| compound | symmetry | method | average Bader charge of Ti [e] | average Bader charge of Ni [e] | average Bader charge of Pt [e] |
|---|---|---|---|---|---|
| Pt₉Ni₂Ti | P4/mmm, No. 123 | r2SCAN meta-GGA | 1.70 | 0.52 | -0.31 |